Simulation summary

Compound	Space group	Theory	Remark	Result
scheelite-type BaMoO4	-	r2SCAN+U	-	unit cell volume 402.5 Å³; number of atoms in the cell 24; volume per atom 16.77 Å³
V4O7F5	#1	r2SCAN+U	-	unit cell volume (16 atoms) 199.8 Å³
La3AgFe4O12	Pm	r2SCAN+U	-	unit cell volume 234.2 Å³; number of atoms in the cell 20
melilite-type Ba2CuGe2O7	-	DFT (r2SCAN)	-	unit cell volume (Z = 2) 392.6 Å³
Hf2N2S	#139	hybrid DFT (HSE06)	-	unit cell volume 200.2 Å³; number of formula units Z 2
Ge2Sc2Te5	#164	rVV10	-	unit cell volume (9 atoms) 267.8 Å³
CuSi2P3	#44	PET-OMAD-S (machine-learned potential)	-	unit cell volume (12 atoms) 212.2 Å³; volume per atom 17.68 Å³
LaYAl2	#123	MS0	-	unit cell volume (4 atoms) 100.0 Å³
Y3AlTe6	#148	DFT (PBEsol)	-	unit cell volume (hexagonal axes, 30 atoms) 928.4 Å³
TiPtSi	F-43m	MACE-MPA-0 (machine-learned potential)	-	unit cell volume 205.7 Å³; number of atoms in the cell 12; volume per atom 17.14 Å³
CaRuO4F	C2/m	DFT (r2SCAN)	-	unit cell volume 468.2 Å³; number of formula units Z 4
Pb4O3IF	P42/mnm	r2SCAN+rVV10	-	unit cell volume 776.5 Å³; number of formula units Z 4
Mn2FeGe3	#65	hybrid DFT (HSE06)	doubtful	unit cell volume (Z = 2) 206.9 Å³; volume per atom 17.24 Å³
Zr2Ta4C3P3	#15	DFT (r2SCAN)	-	unit cell volume 677.8 Å³; number of atoms in the cell 48
TiCu5	#216	DFT (LDA)	-	unit cell volume 285.2 Å³; number of atoms in the cell 24
K2NaZn2H5C4O14	P21/c	r2SCAN+rVV10	-	unit cell volume (Z = 2) 578.5 Å³; volume per atom 10.33 Å³
MoRh2Zn	#123	DFT (r2SCAN)	-	unit cell volume (Z = 1) 55.96 Å³
Zr3Ir2Zn	#123	DFT (r2SCAN)	-	unit cell volume 107.9 Å³; number of formula units Z 1
MgCuF6	C2/m	SevenNet-0 (machine-learned potential)	doubtful: it relaxed to a cell whose proportions differ from the given one's by over 8%	unit cell volume 227.4 Å³; number of formula units Z 2
Fe	#225	DFT (PBE)	doubtful	unit cell volume 41.03 Å³; number of atoms in the cell 4; volume per atom 10.26 Å³
β-FeSe	P4/nmm	HSEsol	-	unit cell volume 87.80 Å³; number of atoms in the cell 4
SnGe2SiSe8	#3	DFT (r2SCAN)	-	unit cell volume 346.5 Å³; number of atoms in the cell 12
Fr2KAm2Si4O14	#65	DFT (r2SCAN)	-	unit cell volume 744.7 Å³; number of atoms in the cell 46; volume per atom 16.19 Å³
Cu2InSe3	#9	HSE06+D3	-	unit cell volume (24 atoms) 530.9 Å³; volume per atom 22.12 Å³